crystal & symmetry & functional & calculated smallest same-k valence-to-conduction gap with SOC [eV] \\
\hline
CdTeBr6 & C2/m & r2SCAN+rVV10 & 2.24 \\
BiSbTeO6 & P-31c & r2SCAN meta-GGA & 1.52 \\
BeZnTe2 & P3m1 & r2SCAN+rVV10 & 2.06 \\
SnBaPoO6 & P312 & r2SCAN meta-GGA & 2.18 \\
Ba4NaSb3O & I4/mcm & r2SCAN+rVV10 & 1.18 \\
RbYPo2 & R-3m & r2SCAN+rVV10 & 1.30 \\
ThMgBa2S5 & Cmc21 & r2SCAN+rVV10 & 2.21 \\
BeTlNaF4 & P21/m & r2SCAN+rVV10 & 5.06 \\
BaTeF & C2/m & r2SCAN+rVV10 & 1.67 \\